DFT results

Q: What does SevenNet-0 (machine-learned potential) give for AsPY2 in P4/mmm?
A: The Hill shear modulus is 37.88 GPa, the modulus of elasticity (Hill average) is 97.78 GPa, the C11 is 125.9 GPa, the C12 is 71.41 GPa, the C13 is 36.64 GPa and the C33 is 160.1 GPa.

Q: What does GGA-PBEsol give for YScAl2N4 in I-4m2?
A: The calculated bandgap energy is 0.94 eV.

Q: What does rev-vdW-DF2 give for Ge2SeTe in Pmn21 (+1.2% isotropic strain within the (010) plane)?
A: The harmonic mean of the directional hole effective masses is 0.272 mₑ, the total energy per atom referenced to zero strain is 1.878 meV per atom and the average in-plane stress (tensile positive) is 0.979 GPa.

Task: estimate the r²SCAN shifted to the HSE06 gap result for Bi2Ca2O2Se3 in C2/m.
Answer: RI at 589 nm (8° from the c axis) 2.59, RI at 589 nm (along b) 4.60 and n(589 nm) nearly ⊥ bc 4.68